DFT results

Q: What does r²SCAN+rVV10 give for AlSbTe3 (space group P2_1/m, No. 11)?
A: The rigid-layer exfoliation energy is 20.3 meV Å⁻², the basal spacing of the crystal is 6.58 angstrom and the closest interlayer contact distance is 3.43 angstrom.